DFT results

According to HSE06, CrPd4Au (space group Pmmm, no. 47) has a volume of the conventional unit cell of 93.17 Å³ and a number of atoms in the cell of 6.

According to PBE, EuV2As2 (space group I4/mmm) has a volume of the conventional unit cell (Z = 2) of 189.1 Å³.

According to PBEsol, fcc metallic rhodium has a unit cell volume (4 atoms) of 54.02 Å³.

At the MACE-MPA-0 (machine-learned potential) level, HgS (space group R3m) shows a volume of the conventional unit cell (hexagonal axes, 30 atoms) of 814.7 Å³.

According to AM05, KRbAsOF5 (space group Imm2, no. 44) has a unit-cell volume (Z = 2) of 315.6 Å³.

At the r²SCAN level, Li2MnInS4 (space group P2/m, no. 10) shows a unit cell volume of 140.7 Å³, a number of atoms in the cell of 8 and a volume per atom of 17.59 Å³.

According to r²SCAN, CaZr2ON2 (space group P4/nmm) has a unit cell volume (12 atoms) of 150.1 Å³.

At the r2SCAN+rVV10 level, SrLaAgSeS2 (space group Cmcm, no. 63) shows a unit cell volume (24 atoms) of 621.4 Å³.

According to PBEsol, rocksalt lithium iodide has a unit cell volume of 205.3 Å³ and a number of atoms in the cell of 8.

At the PBE level, ZrTiN (space group Cmmm, no. 65) shows a cell volume V of 171.3 Å³ and a number of formula units Z of 4.

At the r²SCAN level, Sc2MoO5 (space group P21/c, no. 14) shows a conventional cell volume (32 atoms) of 362.2 Å³ and a volume per atom of 11.32 Å³.

According to r2SCAN+U, MgNi2O3 (space group Immm, no. 71) has a unit cell volume of 110.2 Å³ and a number of atoms in the cell of 12.

According to PET-OMat-S (machine-learned potential), CaCu2Ge2 (space group I4/mmm, no. 139) has a cell volume (10 atoms) of 176.6 Å³ and a volume per atom of 17.66 Å³.

According to LDA, MoO3-II (space group P21/m) has a cell volume of 94.78 Å³ and a number of formula units Z of 2.

According to HSE06+D3(BJ), Sn3TeSe8 (space group R-3m, no. 166) has a cell volume (hexagonal axes, 36 atoms) of 908.2 Å³.

At the HSE06 level, AgZn2BO4 (space group I-42m, no. 121) shows a unit-cell volume (Z = 2) of 167.3 Å³.